| formula | space group | functional | result |
|---|---|---|---|
| CaB₈O₁₅H₄ | P2₁ | r2SCAN | avg. Bader charge (Ca) 1.72 e; avg. Bader charge (H) 0.65 e; avg. Bader charge (B) 2.44 e; avg. Bader charge (O) -1.59 e |
| Rb2BiSbO4 | C2 | r2SCAN | number of electrons in occupied 4p states per Rb atom 6.0; Rb 4p-band center vs. VBM (occupied states) -10.17 eV; number of electrons in occupied 6s states per Bi atom 1.6; Bi 6s-band center vs. VBM (occupied states) -8.87 eV; number of electrons in occupied 6p states per Bi atom 1.6; Bi 6p-band center vs. VBM (occupied states) -3.29 eV |
| Pd₄Ti₂ZrP₄ | Pm | r2SCAN | imaginary part of the interband dielectric function at 0.5 eV 28; imaginary part of the interband dielectric function at 0.75 eV 29; imaginary part of the interband dielectric function at 1 eV 32; imaginary part of the interband dielectric function at 1.25 eV 30; imaginary part of the interband dielectric function at 1.5 eV 26; imaginary part of the interband dielectric function at 2 eV 21 |
| Sr2NpTe4 | Pbam | r²SCAN+rVV10 | E_f -1.56 eV/atom |